DFT results

r2SCAN gives LaNiRhSnP (space group P4/nmm) an energy above the convex hull of 45 meV atom⁻¹, a cohesive energy per atom of 5.06 eV per atom, an electronic DOS g(EF) of 0.59 per eV per atom, a bare electronic specific heat coefficient γ of 7.00 mJ/(mol K²), a D_calc of 8.11 g cm⁻³ and a formation energy with SOC of -0.923 eV per atom.
r2SCAN gives Sc₂Ni₉Al (space group P4/mmm) an energy above the convex hull of 25 meV atom⁻¹, a cohesive energy per atom of 4.84 eV per atom, an electronic DOS g(EF) of 0.67 per eV per atom, a bare electronic specific heat coefficient γ of 18.8 mJ/(mol K²) and a D_calc of 7.50 g cm⁻³.